alpha-Bi2Ti4O11, carriers: electrons by HSE06 => me* (HSE06, lightest direction) 0.89 m_0, HSE06 electron effective mass along the heaviest direction 7.32 m_0, conduction-band DOS effective mass from HSE06 2.38 m_0, assured m*_DOS,e (HSE06) 1.38 m_0, HSE06 conduction-band complexity factor 1.5, assured HSE06 conduction-band complexity factor 0.6